First-principles data

formula & symmetry & functional & result \\
\hline
LiCuCdGeS$_{4}$ & Pc, monoclinic & r2SCAN & cell volume V 328.0 Å³; number of formula units Z 2 \\
Y$_{5}$CS$_{5}$ & C2/m, monoclinic & PBEsol & unit cell volume (Z = 2) 469.3 Å³ \\
KCuZrTe3 & Cmcm & r²SCAN+rVV10 & cell volume V (24 atoms) 692.6 Å³; volume per atom 28.86 Å³ \\
ZnHfN2 & I-42d & PET-OMat-S (machine-learned potential) & conventional cell volume 220.2 Å³; number of formula units Z 4 \\
Ti$_{5}$Cr & P-1, triclinic & SevenNet-l3i5 (machine-learned potential) & cell volume V 97.38 Å³; number of formula units Z 1 \\
Cs$_{2}$HBr & P4/mmm, tetragonal & SCAN & unit cell volume 138.1 Å³; number of atoms in the cell 4 \\
Ba$_{4}$Ti$_{3}$Si$_{3}$O$_{16}$ & Cmc2$_{1}$, orthorhombic & r2SCAN & cell volume V 1574 Å³; number of atoms in the cell 104; volume per atom 15.13 Å³ \\
CuGe$_{2}$O$_{5}$ & Pmma, orthorhombic & HSE06 & unit-cell volume (Z = 2) 220.3 Å³ \\
Cu$_{2}$Te & Imm2, orthorhombic & PBE & volume of the unit cell 129.2 Å³; number of formula units Z 2 \\
Ta$_{2}$NbIr$_{3}$Ga$_{3}$ & Ama2, orthorhombic & PET-OMat-S (machine-learned potential) & volume of the conventional unit cell 568.2 Å³; number of formula units Z 4 \\
Si$_{5}$C$_{3}$ & Pm, monoclinic & r2SCAN & cell volume V 101.6 Å³; number of formula units Z 1; volume per atom 12.70 Å³ \\
CdZnSe$_{2}$ & R3m, rhombohedral & MACE-MPA-0 (machine-learned potential) & unit cell volume (hexagonal axes) 322.2 Å³; number of formula units Z 3 \\
In$_{4}$PAs$_{2}$Sb & R3m, rhombohedral & LDA & unit cell volume (hexagonal axes) 678.6 Å³; number of formula units Z 3 \\
K4InBr5 & I4/m & MACE-MPA-0 (machine-learned potential) & unit cell volume (Z = 2) 758.3 Å³; volume per atom 37.92 Å³ \\
Tl$_{5}$ScO$_{4}$ & P2$_{1}$/m, monoclinic & r²SCAN+rVV10 & unit cell volume (Z = 2) 405.8 Å³ \\
Zn$_{2}$Sn$_{2}$As$_{3}$P & C2, monoclinic & r2SCAN & conventional cell volume 393.3 Å³; number of formula units Z 2; volume per atom 24.58 Å³ \\
CuAuZn$_{2}$Ge$_{2}$ & R3m, rhombohedral & PBEsol & volume of the unit cell (hexagonal axes, Z = 3) 305.7 Å³ \\
GaIn3P4 & Pmn21 & PBEsol & unit cell volume (16 atoms) 383.1 Å³; volume per atom 23.94 Å³ \\
SmOF & Pnma & PET-OMat-S (machine-learned potential) & volume of the conventional unit cell (Z = 4) 163.2 Å³; volume per atom 13.60 Å³ \\
B1 CsBr & - & PET-OMAD-S (machine-learned potential) & volume of the unit cell 371.4 Å³; number of formula units Z 4 \\
Ta$_{2}$Ag & I4/mmm, tetragonal & HSE06 & cell volume 106.5 Å³; number of formula units Z 2; volume per atom 17.76 Å³ \\
VNiSi & Pnma, orthorhombic & PBEsol & unit-cell volume (12 atoms) 142.3 Å³; volume per atom 11.86 Å³ \\
L12 ScPd$_{3}$ & Pm-3m, cubic & optB88-vdW & unit-cell volume 64.19 Å³; number of atoms in the cell 4 \\
ScZr$_{3}$S$_{6}$ & C2/m, monoclinic & r2SCAN & unit cell volume 414.6 Å³; number of atoms in the cell 20 \\